DFT results

formula  space group  case  theory  remark  calculated E_gap [eV]
rubidium thallium calcium chloride (RbTlCaCl4)  I4mm, no. 107  -  HSE06  -  5.48
intermetallic IrPd2Zn5  I4/mmm, no. 139  -  HSE06  -  0.00
BaZnTe2O7  Ama2, no. 40  P = 5 GPa  r2SCAN  -  2.47
In2Ga2PAs3  Fmm2  -  WC  doubtful: the result may owe much to the strain of another method's geometry  0.00